Boltzmann equation in PET-MAD, on a structure that the potential relaxed and DFT didn't gives AuAgSb$_{2}$Te$_{2}$ (space group Cc, No. 9) (temperature: 300) a mean lattice thermal conductivity at 300 K by the Boltzmann equation in a learned potential of 0.98 W/(m K), a lattice thermal conductivity in its best direction at 300 K by the Boltzmann equation in a learned potential of 1.30 W/(m K), a lattice thermal conductivity in its worst direction at 300 K by the Boltzmann equation in a learned potential of 0.54 W/(m K), a ratio of the best direction's lattice thermal conductivity to the worst's at 300 K by the Boltzmann equation in a learned potential of 2.41, a mean lattice thermal conductivity with one isotope of each element at 300 K by the Boltzmann equation in a learned potential of 0.98 W/(m K) and a mean width of the phonons, as a share of their frequency, at 300 K by the Boltzmann equation in a learned potential of 2.26 %.

Boltzmann equation in PET-MAD, on a structure that the potential relaxed and DFT didn't predicts that Be$_{5}$Se$_{4}$S (space group R3m, No. 160) (temperature: 300) has a mean lattice thermal conductivity at 300 K by the Boltzmann equation in a learned potential of 66.13 W/(m K), a lattice thermal conductivity in its best direction at 300 K by the Boltzmann equation in a learned potential of 77.59 W/(m K), a lattice thermal conductivity in its worst direction at 300 K by the Boltzmann equation in a learned potential of 43.21 W/(m K), a ratio of the best direction's lattice thermal conductivity to the worst's at 300 K by the Boltzmann equation in a learned potential of 1.80, a mean lattice thermal conductivity with one isotope of each element at 300 K by the Boltzmann equation in a learned potential of 107.30 W/(m K) and a mean width of the phonons, as a share of their frequency, at 300 K by the Boltzmann equation in a learned potential of 0.23 %.

Boltzmann equation in PET-MAD, on a structure that the potential relaxed and DFT didn't gives Sn$_{7}$ZrO$_{16}$ (space group P2/m, No. 10) (temperature: 300) a mean lattice thermal conductivity at 300 K by the Boltzmann equation in a learned potential of 29.60 W/(m K), a lattice thermal conductivity in its best direction at 300 K by the Boltzmann equation in a learned potential of 41.48 W/(m K), a lattice thermal conductivity in its worst direction at 300 K by the Boltzmann equation in a learned potential of 22.91 W/(m K), a ratio of the best direction's lattice thermal conductivity to the worst's at 300 K by the Boltzmann equation in a learned potential of 1.81, a mean lattice thermal conductivity with one isotope of each element at 300 K by the Boltzmann equation in a learned potential of 31.02 W/(m K) and a mean width of the phonons, as a share of their frequency, at 300 K by the Boltzmann equation in a learned potential of 0.82 %.

Boltzmann equation in PET-MAD, on a structure that the potential relaxed and DFT didn't predicts that ZnCdSi$_{2}$P$_{4}$ (space group I-4, No. 82) (temperature: 300) has a mean lattice thermal conductivity at 300 K by the Boltzmann equation in a learned potential of 12.81 W/(m K), a lattice thermal conductivity in its best direction at 300 K by the Boltzmann equation in a learned potential of 13.18 W/(m K), a lattice thermal conductivity in its worst direction at 300 K by the Boltzmann equation in a learned potential of 12.07 W/(m K), a ratio of the best direction's lattice thermal conductivity to the worst's at 300 K by the Boltzmann equation in a learned potential of 1.09, a mean lattice thermal conductivity with one isotope of each element at 300 K by the Boltzmann equation in a learned potential of 13.32 W/(m K) and a mean width of the phonons, as a share of their frequency, at 300 K by the Boltzmann equation in a learned potential of 0.80 %.